{"compound": "RhTiSi2", "space_group": "Pnma", "method": "r²SCAN", "remark": "metallic, and in good metals electrons carry most of the heat", "bulk over shear modulus": 1.69, "longitudinal sound speed [km/s]": 7.08, "transverse sound speed [km/s]": 4.07, "mean sound speed [km/s]": 4.52, "Debye temperature [K]": 558, "minimum lattice thermal conductivity [W/(m K)]": 1.5}